With r2SCAN, we obtain for InS (Fm3̄m, No. 225) a total magnetic moment per formula unit of 0.00 μB.
Calculations on GaTi₄Ge₃Sb₃Te (P4̄m2, No. 115) with r2SCAN yield a total magnetic moment per formula unit of 0.00 μB.
Calculations on ZnSr₂O₂Cl₂ (I4/mmm, No. 139) with r2SCAN yield a total magnetic moment per formula unit of 0.00 μB.
Calculations on Ba3ZnRu2O9 (P63/mmc) with r2SCAN yield a total magnetic moment per formula unit of 0.00 μB.
Calculations on AlCo₄Ti₅ (P4/mmm, No. 123) with r2SCAN (remark: doubtful: it relaxed to a cell whose proportions differ from the given one's by over 8%) yield a total magnetic moment per formula unit of 4.76 μB.
With r2SCAN+rVV10, we obtain for Mo3Ga3Si2As (C2) a total magnetic moment per formula unit of 0.00 μB.
Calculations on FeNi₃ (P6̄m2, No. 187) with PBE yield a total magnetic moment per formula unit of 4.31 μB.
Calculations on NiGe₂F₆ (C2/m, No. 12) with r2SCAN+rVV10 (remark: another spin order may be lower) yield a total magnetic moment per formula unit of 2.00 μB.
With r2SCAN, we obtain for Fe₆Ge₂N (P4/mmm, No. 123) a total magnetic moment per formula unit of 6.29 μB.
With r2SCANh, we obtain for Nb₈Ti₈GaSb₇O₄₈ (P1, No. 1) a total magnetic moment per formula unit of 0.00 μB.
Calculations on Hf2NbSi2 (P4/mbm) with r2SCAN yield a total magnetic moment per formula unit of 0.00 μB.
Calculations on InCoBaF₇ (C2/c, No. 15) with r2SCAN yield a total magnetic moment per formula unit of 0.00 μB.
With r2SCAN+SOC, we obtain for L10 NiFe (P4/mmm) a total magnetic moment per formula unit of 3.43 μB.
With rev-vdW-DF2, we obtain for monoclinic N₂O₄ a total magnetic moment per formula unit of 0.00 μB.
With r2SCAN, we obtain for TaAu₄SrBa₈O₁₆ (P1, No. 1) (remark: the magnetic order is undecided) a total magnetic moment per formula unit of 1.00 μB.
Calculations on Sr3CoO5 (I4/mcm) with r2SCAN+U yield a total magnetic moment per formula unit of 0.00 μB.
Calculations on marcasite FeTe₂ with AM05 yield a total magnetic moment per formula unit of 0.00 μB.
Calculations on NaPO₃ (C2/c, No. 15) with r2SCAN yield a total magnetic moment per formula unit of 0.00 μB.
Calculations on Sb₂O₅ (P4₂/mnm, No. 136) with HSE06 yield a total magnetic moment per formula unit of 0.00 μB.
With HSE06+D3, we obtain for PdSBr₂ (P1̄, No. 2) a total magnetic moment per formula unit of 0.00 μB.
With r2SCAN, we obtain for NiCoFeMnB₄ (Pm, No. 6) a total magnetic moment per formula unit of 0.00 μB.
Calculations on WTa₂Ga₉Ca₈RbSi₆O₄₂ (C2, No. 5) with PBEsol yield a total magnetic moment per formula unit of 0.00 μB.
Calculations on TiRuSr₂O₆ (I4/m, No. 87) with r2SCAN yield a total magnetic moment per formula unit of 2.0 μB.
Calculations on CrMoO3 (R-3) with r2SCAN+U yield a total magnetic moment per formula unit of 0.00 μB.
With HSE06, we obtain for TiLaO (P4/nmm, No. 129) (remark: another spin order may be lower) a total magnetic moment per formula unit of 1.05 μB.
Calculations on Ni₆Ba₈N₇ (C2/c, No. 15) with r2SCAN yield a total magnetic moment per formula unit of 1.00 μB.
Calculations on LiCuGe (P-6m2) with r2SCAN yield a total magnetic moment per formula unit of 0.00 μB.
With r2SCAN, we obtain for AuGaSiO5 (Aem2) a total magnetic moment per formula unit of 0.00 μB.
Calculations on Fe₈Zr₂Si₃Ge (Amm2, No. 38) with r2SCAN (remark: another spin order may be lower) yield a total magnetic moment per formula unit of 18.78 μB.
Calculations on Heusler HfCo2Sn (Fm-3m) with LDA yield a total magnetic moment per formula unit of 1.56 μB.
With PBEsol, we obtain for MgInVCl6 (P312) (remark: another spin order may be lower) a total magnetic moment per formula unit of 2.00 μB.
With PBE, we obtain for Mn₆K₅Sb₄As₂ (I4/mmm, No. 139) a total magnetic moment per formula unit of 0.00 μB.